[r2SCAN] V3CoNi12 in P4/mmm: net magnetic moment = 1.68 μB/formula unit